When ErMoO₄Cl (space group C2/m, No. 12) is calculated with DFT-r2SCAN, the molar heat capacity at constant volume at 50 K is 33.6 J/(mol K), the molar heat capacity at constant volume at 100 K is 76.3 J/(mol K), the molar heat capacity at constant volume at 200 K is 118.3 J/(mol K), the molar heat capacity at constant volume at 298 K is 137.2 J/(mol K), the molar heat capacity at constant volume at 600 K is 161.0 J/(mol K) and the molar heat capacity at constant volume at 1000 K is 169.4 J/(mol K).

We ran r2SCAN+U on K₂V₃O₈ (space group P4bm, No. 100) and found that its molar heat capacity at constant volume at 50 K is 68 J/(mol K), its molar heat capacity at constant volume at 100 K is 130 J/(mol K), its molar heat capacity at constant volume at 200 K is 204 J/(mol K), its molar heat capacity at constant volume at 298 K is 244 J/(mol K), its molar heat capacity at constant volume at 600 K is 295 J/(mol K) and its molar heat capacity at constant volume at 1000 K is 312 J/(mol K).

When PdTiF₆ (space group R-3, No. 148) is calculated with DFT-r2SCAN, the molar heat capacity at constant volume at 50 K is 35.2 J/(mol K), the molar heat capacity at constant volume at 100 K is 83.2 J/(mol K), the molar heat capacity at constant volume at 200 K is 140.0 J/(mol K), the molar heat capacity at constant volume at 298 K is 165.6 J/(mol K), the molar heat capacity at constant volume at 600 K is 189.6 J/(mol K) and the molar heat capacity at constant volume at 1000 K is 196.0 J/(mol K).

When In₆ReO₁₂ (space group R-3, No. 148) is calculated with DFT-r2SCAN, the molar heat capacity at constant volume at 50 K is 72 J/(mol K), the molar heat capacity at constant volume at 100 K is 169 J/(mol K), the molar heat capacity at constant volume at 200 K is 304 J/(mol K), the molar heat capacity at constant volume at 298 K is 374 J/(mol K), the molar heat capacity at constant volume at 600 K is 443 J/(mol K) and the molar heat capacity at constant volume at 1000 K is 462 J/(mol K).

When Ag₂MgSnS₄ (space group P-42m, No. 111) is calculated with DFT-r2SCAN, the molar heat capacity at constant volume at 50 K is 67.2 J/(mol K), the molar heat capacity at constant volume at 100 K is 116.0 J/(mol K), the molar heat capacity at constant volume at 200 K is 166.4 J/(mol K), the molar heat capacity at constant volume at 298 K is 182.4 J/(mol K), the molar heat capacity at constant volume at 600 K is 195.2 J/(mol K) and the molar heat capacity at constant volume at 1000 K is 197.6 J/(mol K).

We ran DFT-r2SCAN on Ru₃Al₂B₂ (space group Cmmm, No. 65) and found that its molar heat capacity at constant volume at 50 K is 19.6 J/(mol K), its molar heat capacity at constant volume at 100 K is 60.9 J/(mol K), its molar heat capacity at constant volume at 200 K is 116.2 J/(mol K), its molar heat capacity at constant volume at 298 K is 141.4 J/(mol K), its molar heat capacity at constant volume at 600 K is 164.5 J/(mol K) and its molar heat capacity at constant volume at 1000 K is 170.8 J/(mol K).

We ran r2SCAN+U on CaZnFe(AsO₄)₂(O₂) (space group P-1, No. 2) and found that its molar heat capacity at constant volume at 50 K is 46 J/(mol K), its molar heat capacity at constant volume at 100 K is 125 J/(mol K), its molar heat capacity at constant volume at 200 K is 225 J/(mol K), its molar heat capacity at constant volume at 298 K is 278 J/(mol K), its molar heat capacity at constant volume at 600 K is 340 J/(mol K) and its molar heat capacity at constant volume at 1000 K is 360 J/(mol K).

When Ba3SrBiO6 (space group R-3) is calculated with DFT-r2SCAN, the molar heat capacity at constant volume at 50 K is 77 J/(mol K), the molar heat capacity at constant volume at 100 K is 151 J/(mol K), the molar heat capacity at constant volume at 200 K is 220 J/(mol K), the molar heat capacity at constant volume at 298 K is 245 J/(mol K), the molar heat capacity at constant volume at 600 K is 266 J/(mol K) and the molar heat capacity at constant volume at 1000 K is 272 J/(mol K).

We ran r2SCAN+rVV10 on Zn₂GaCr₃Te₈ (space group R-3m, No. 166) and found that its molar heat capacity at constant volume at 50 K is 134 J/(mol K), its molar heat capacity at constant volume at 100 K is 251 J/(mol K), its molar heat capacity at constant volume at 200 K is 318 J/(mol K), its molar heat capacity at constant volume at 298 K is 335 J/(mol K), its molar heat capacity at constant volume at 600 K is 346 J/(mol K) and its molar heat capacity at constant volume at 1000 K is 347 J/(mol K).

When Bi₄SnTe₇ (space group P-3m1, No. 164) is calculated with r2SCAN+rVV10, the molar heat capacity at constant volume at 50 K is 191 J/(mol K), the molar heat capacity at constant volume at 100 K is 264 J/(mol K), the molar heat capacity at constant volume at 200 K is 289 J/(mol K), the molar heat capacity at constant volume at 298 K is 295 J/(mol K), the molar heat capacity at constant volume at 600 K is 299 J/(mol K) and the molar heat capacity at constant volume at 1000 K is 299 J/(mol K).

When Ba2MgGa2As4 (space group C2/m) is calculated with r2SCAN+rVV10, the molar heat capacity at constant volume at 50 K is 91.8 J/(mol K), the molar heat capacity at constant volume at 100 K is 162.9 J/(mol K), the molar heat capacity at constant volume at 200 K is 205.2 J/(mol K), the molar heat capacity at constant volume at 298 K is 215.1 J/(mol K), the molar heat capacity at constant volume at 600 K is 222.3 J/(mol K) and the molar heat capacity at constant volume at 1000 K is 223.2 J/(mol K).

We ran DFT-r2SCAN on LiNb3O8 (space group P21/c) and found that its molar heat capacity at constant volume at 50 K is 25 J/(mol K), its molar heat capacity at constant volume at 100 K is 85 J/(mol K), its molar heat capacity at constant volume at 200 K is 176 J/(mol K), its molar heat capacity at constant volume at 298 K is 224 J/(mol K), its molar heat capacity at constant volume at 600 K is 275 J/(mol K) and its molar heat capacity at constant volume at 1000 K is 290 J/(mol K).

When MgZnO₂ (space group P3m1, No. 156) is calculated with DFT-r2SCAN, the molar heat capacity at constant volume at 50 K is 10.4 J/(mol K), the molar heat capacity at constant volume at 100 K is 30.4 J/(mol K), the molar heat capacity at constant volume at 200 K is 61.6 J/(mol K), the molar heat capacity at constant volume at 298 K is 77.6 J/(mol K), the molar heat capacity at constant volume at 600 K is 93.2 J/(mol K) and the molar heat capacity at constant volume at 1000 K is 97.2 J/(mol K).

We ran DFT-r2SCAN on Hg2P3Cl (space group C2/c) and found that its molar heat capacity at constant volume at 50 K is 55.8 J/(mol K), its molar heat capacity at constant volume at 100 K is 87.6 J/(mol K), its molar heat capacity at constant volume at 200 K is 121.2 J/(mol K), its molar heat capacity at constant volume at 298 K is 134.4 J/(mol K), its molar heat capacity at constant volume at 600 K is 145.2 J/(mol K) and its molar heat capacity at constant volume at 1000 K is 148.2 J/(mol K).

We ran r2SCAN+rVV10 on CaSnI4 (space group C2/m) and found that its molar heat capacity at constant volume at 50 K is 94.2 J/(mol K), its molar heat capacity at constant volume at 100 K is 129.0 J/(mol K), its molar heat capacity at constant volume at 200 K is 143.4 J/(mol K), its molar heat capacity at constant volume at 298 K is 147.0 J/(mol K), its molar heat capacity at constant volume at 600 K is 148.8 J/(mol K) and its molar heat capacity at constant volume at 1000 K is 149.4 J/(mol K).

We ran DFT-r2SCAN on LiCa3RuO6 (space group R-3c) and found that its molar heat capacity at constant volume at 50 K is 24 J/(mol K), its molar heat capacity at constant volume at 100 K is 91 J/(mol K), its molar heat capacity at constant volume at 200 K is 179 J/(mol K), its molar heat capacity at constant volume at 298 K is 220 J/(mol K), its molar heat capacity at constant volume at 600 K is 257 J/(mol K) and its molar heat capacity at constant volume at 1000 K is 268 J/(mol K).

We ran r2SCAN+rVV10 on MgMnGa₄Se₈ (space group C2, No. 5) and found that its molar heat capacity at constant volume at 50 K is 115 J/(mol K), its molar heat capacity at constant volume at 100 K is 221 J/(mol K), its molar heat capacity at constant volume at 200 K is 304 J/(mol K), its molar heat capacity at constant volume at 298 K is 328 J/(mol K), its molar heat capacity at constant volume at 600 K is 343 J/(mol K) and its molar heat capacity at constant volume at 1000 K is 347 J/(mol K).

In the lab, CaAl2O4 (P21/c) shows a heat capacity of 120.8 J/(mol K) (298.15 K). We ran DFT-r2SCAN on CaAl₂O₄ (space group P2₁/m, No. 11) and found that its molar heat capacity at constant volume at 50 K is 4.9 J/(mol K), its molar heat capacity at constant volume at 100 K is 28.0 J/(mol K), its molar heat capacity at constant volume at 200 K is 84.0 J/(mol K), its molar heat capacity at constant volume at 298 K is 119.7 J/(mol K), its molar heat capacity at constant volume at 600 K is 157.5 J/(mol K) and its molar heat capacity at constant volume at 1000 K is 168.0 J/(mol K).

When InAsF6 (space group R-3) is calculated with DFT-r2SCAN, the molar heat capacity at constant volume at 50 K is 62.4 J/(mol K), the molar heat capacity at constant volume at 100 K is 88.8 J/(mol K), the molar heat capacity at constant volume at 200 K is 133.6 J/(mol K), the molar heat capacity at constant volume at 298 K is 160.0 J/(mol K), the molar heat capacity at constant volume at 600 K is 187.2 J/(mol K) and the molar heat capacity at constant volume at 1000 K is 195.2 J/(mol K).

We ran DFT-r2SCAN on W₄Ni₂C (space group Fd-3m, No. 227) and found that its molar heat capacity at constant volume at 50 K is 39.2 J/(mol K), its molar heat capacity at constant volume at 100 K is 94.5 J/(mol K), its molar heat capacity at constant volume at 200 K is 135.8 J/(mol K), its molar heat capacity at constant volume at 298 K is 151.9 J/(mol K), its molar heat capacity at constant volume at 600 K is 167.3 J/(mol K) and its molar heat capacity at constant volume at 1000 K is 172.2 J/(mol K).

We ran DFT-r2SCAN on CaZn₁₁ (space group I4₁/amd, No. 141) and found that its molar heat capacity at constant volume at 50 K is 104 J/(mol K), its molar heat capacity at constant volume at 100 K is 214 J/(mol K), its molar heat capacity at constant volume at 200 K is 272 J/(mol K), its molar heat capacity at constant volume at 298 K is 287 J/(mol K), its molar heat capacity at constant volume at 600 K is 296 J/(mol K) and its molar heat capacity at constant volume at 1000 K is 298 J/(mol K).

When Nb₄Ni₂N (space group Fd-3m, No. 227) is calculated with DFT-r2SCAN, the molar heat capacity at constant volume at 50 K is 28.0 J/(mol K), the molar heat capacity at constant volume at 100 K is 86.1 J/(mol K), the molar heat capacity at constant volume at 200 K is 135.1 J/(mol K), the molar heat capacity at constant volume at 298 K is 153.3 J/(mol K), the molar heat capacity at constant volume at 600 K is 168.7 J/(mol K) and the molar heat capacity at constant volume at 1000 K is 172.2 J/(mol K).

When AgBiSe₃ (space group Cmcm, No. 63) is calculated with r2SCAN+rVV10, the molar heat capacity at constant volume at 50 K is 72.0 J/(mol K), the molar heat capacity at constant volume at 100 K is 103.5 J/(mol K), the molar heat capacity at constant volume at 200 K is 118.5 J/(mol K), the molar heat capacity at constant volume at 298 K is 121.5 J/(mol K), the molar heat capacity at constant volume at 600 K is 124.0 J/(mol K) and the molar heat capacity at constant volume at 1000 K is 124.5 J/(mol K).

We ran DFT-r2SCAN on ThCu₂ (space group P6/mmm, No. 191) and found that its molar heat capacity at constant volume at 50 K is 34.2 J/(mol K), its molar heat capacity at constant volume at 100 K is 58.2 J/(mol K), its molar heat capacity at constant volume at 200 K is 69.9 J/(mol K), its molar heat capacity at constant volume at 298 K is 72.6 J/(mol K), its molar heat capacity at constant volume at 600 K is 74.4 J/(mol K) and its molar heat capacity at constant volume at 1000 K is 74.7 J/(mol K).

We ran r2SCAN+rVV10 on CsAu₃S₂ (space group P-3m1, No. 164) and found that its molar heat capacity at constant volume at 50 K is 82.8 J/(mol K), its molar heat capacity at constant volume at 100 K is 106.8 J/(mol K), its molar heat capacity at constant volume at 200 K is 132.0 J/(mol K), its molar heat capacity at constant volume at 298 K is 140.4 J/(mol K), its molar heat capacity at constant volume at 600 K is 147.0 J/(mol K) and its molar heat capacity at constant volume at 1000 K is 148.8 J/(mol K).

When stenonite (Sr₂Al(CO₃)F₅) is calculated with DFT-r2SCAN, the molar heat capacity at constant volume at 50 K is 42 J/(mol K), the molar heat capacity at constant volume at 100 K is 106 J/(mol K), the molar heat capacity at constant volume at 200 K is 184 J/(mol K), the molar heat capacity at constant volume at 298 K is 222 J/(mol K), the molar heat capacity at constant volume at 600 K is 269 J/(mol K) and the molar heat capacity at constant volume at 1000 K is 286 J/(mol K).

When KAl(BH4)4 (space group Fddd) is calculated with DFT-r2SCAN, the molar heat capacity at constant volume at 50 K is 48 J/(mol K), the molar heat capacity at constant volume at 100 K is 97 J/(mol K), the molar heat capacity at constant volume at 200 K is 165 J/(mol K), the molar heat capacity at constant volume at 298 K is 218 J/(mol K), the molar heat capacity at constant volume at 600 K is 334 J/(mol K) and the molar heat capacity at constant volume at 1000 K is 427 J/(mol K).

We ran DFT-r2SCAN on Ti6CO2 (space group P-31m) and found that its molar heat capacity at constant volume at 50 K is 18.0 J/(mol K), its molar heat capacity at constant volume at 100 K is 74.7 J/(mol K), its molar heat capacity at constant volume at 200 K is 148.5 J/(mol K), its molar heat capacity at constant volume at 298 K is 181.8 J/(mol K), its molar heat capacity at constant volume at 600 K is 212.4 J/(mol K) and its molar heat capacity at constant volume at 1000 K is 219.6 J/(mol K).

Experimentally, WOCl4 (I4) has a heat capacity of 146.3 J/(mol K) (298.15 K). We ran r2SCAN+rVV10 on WOCl₄ (space group I4, No. 79) and found that its molar heat capacity at constant volume at 50 K is 43.2 J/(mol K), its molar heat capacity at constant volume at 100 K is 79.2 J/(mol K), its molar heat capacity at constant volume at 200 K is 115.8 J/(mol K), its molar heat capacity at constant volume at 298 K is 129.6 J/(mol K), its molar heat capacity at constant volume at 600 K is 143.4 J/(mol K) and its molar heat capacity at constant volume at 1000 K is 147.0 J/(mol K).

We ran DFT-r2SCAN on langasite-type Ba₃Zn₃(TeO₆)(PO₄)₂ and found that its molar heat capacity at constant volume at 50 K is 104 J/(mol K), its molar heat capacity at constant volume at 100 K is 214 J/(mol K), its molar heat capacity at constant volume at 200 K is 345 J/(mol K), its molar heat capacity at constant volume at 298 K is 421 J/(mol K), its molar heat capacity at constant volume at 600 K is 518 J/(mol K) and its molar heat capacity at constant volume at 1000 K is 552 J/(mol K).

Experimentally, BiB3O6 (C2) has a heat capacity of 169 J/(mol K) (323 K). We ran DFT-r2SCAN on BiB₃O₆ (space group Pca2₁, No. 29) and found that its molar heat capacity at constant volume at 50 K is 18 J/(mol K), its molar heat capacity at constant volume at 100 K is 42 J/(mol K), its molar heat capacity at constant volume at 200 K is 91 J/(mol K), its molar heat capacity at constant volume at 298 K is 134 J/(mol K), its molar heat capacity at constant volume at 600 K is 203 J/(mol K) and its molar heat capacity at constant volume at 1000 K is 230 J/(mol K).

We ran DFT-r2SCAN on LaAgO₃ (space group Pbcm, No. 57) and found that its molar heat capacity at constant volume at 50 K is 20.0 J/(mol K), its molar heat capacity at constant volume at 100 K is 48.5 J/(mol K), its molar heat capacity at constant volume at 200 K is 84.5 J/(mol K), its molar heat capacity at constant volume at 298 K is 101.5 J/(mol K), its molar heat capacity at constant volume at 600 K is 118.0 J/(mol K) and its molar heat capacity at constant volume at 1000 K is 122.0 J/(mol K).